Simulation summary

With r²SCAN, we obtain for the orthorhombic ScInTe3 (010) surface (Cmc2_1, orthorhombic) a surface energy of 0.03 J/m2.
With r²SCAN with HSE06 band edges, we obtain for a Mn atom occupying an Al lattice site in Rh2O3(II)-type alumina (remark: further charges may be stable) a transition level above valence band (+1/0) of 2.99 eV, a transition level below conduction band (+1/0) of 4.50 eV, a transition level above valence band (0/-1) of 4.13 eV and a transition level below conduction band (0/-1) of 3.36 eV.
Calculations on orthorhombic Ti4Mn3Ga (Pmmm, orthorhombic) with r²SCAN yield a states at the Fermi level per eV per atom of its element (Ti 3d) of 0.63, a states at the Fermi level per eV per atom of its element (Mn 3d) of 0.91, a states at the Fermi level per eV per atom of its element (Ga 4s) of 0.024 and a states at the Fermi level per eV per atom of its element (Ga 4p) of 0.19.
Calculations on hexagonal CsU3O9 (P6/mmm, hexagonal) with r²SCAN yield a density of 7.06 g/cm³, an energy above competing phases of -4 meV/atom, a cohesive energy of 6.53 eV/atom and a states at Fermi level of 0.96 per eV per atom.
With r²SCAN+rVV10, we obtain for monoclinic Bi2CdS4 (C2/m, monoclinic) a bulk modulus of 42 GPa.
With r²SCAN with hybrid band edges, we obtain for the Ge–a-Zr0.7Si0.3O1.22N0.52 interface (remark: a learned potential made the glass; this method failed its lab check) an electron barrier of 2.101 eV and a hole barrier of 1.594 eV.
With r²SCAN, we obtain for tetragonal ordered Ba1.5Ca0.5Ti2O5 (I4/mmm, tetragonal) a density of states within about 0.4 eV of the Fermi level of 0.315 states/eV per atom, a spin polarisation near the Fermi level of 18.40 %, a shear modulus (Hill average) of 75.70 GPa, a Young's modulus (Hill average) of 190.8 GPa, an elastic constant C11 of 303.3 GPa and an elastic constant C12 of 97.02 GPa.
Calculations on a neutral Ga vacancy in La4GaSb (C2/c) (24-atom cell) with r²SCAN yield a mean outward shift of the defect site's first shell of neighbours of 0.010 Å and a largest shift of a host atom of 0.179 Å.
With r²SCAN, we obtain for cubic La4Os6O19 (I23, cubic) a shear modulus of 65.9 GPa, a Young's modulus of 171 GPa, a Poisson ratio of 0.30, a density of 8.97 g/cm³, a hydrostatic bulk modulus of 144 GPa and a universal anisotropy index of 1.3.
With r²SCAN+rVV10, we obtain for trigonal Mg2Ga2Se5 (P-3m1, trigonal) (at 300 K) a frequency below which heat is carried in 100 nm grains (50%) of 68 cm-1 and a frequency below which heat is carried in 100 nm grains (90%) of 109 cm-1.
Calculations on orthorhombic CaGeBi (Cmcm, orthorhombic) with r²SCAN+rVV10 yield a permittivity at 633 nm (ε1) of -5.0 and a permittivity at 633 nm (ε2) of 14.
With BLYP, we obtain for cubic tricobalt tetrasulfide (Fd-3m, cubic) (remark: in its own antiferromagnetic order) a net moment of 0.00 μB/atom.
Calculations on triclinic C3H9ClN4O7 (P-1, triclinic) with r²SCAN+rVV10 yield an elastic constant (C11) of 33.6 GPa, an elastic constant (C12) of 11.5 GPa, an elastic constant (C13) of 10.5 GPa, an elastic constant (C22) of 51.7 GPa, an elastic constant (C23) of 10.3 GPa and an elastic constant (C33) of 22.4 GPa.
Calculations on tetragonal ordered Cs0.5Rb0.5MgSb0.75As0.25 (I4mm, tetragonal) with HISS yield a mean electron mass of 0.30 m_e.
With r²SCAN+rVV10, we obtain for hexagonal LaPtSb (P6_3/mmc, hexagonal) a states at Fermi level with spin-orbit coupling of 0.25 per eV per atom.
With HSE, we obtain for monoclinic K2LaPaTe4 (P2/m, monoclinic) a calculated band gap of 0.00 eV.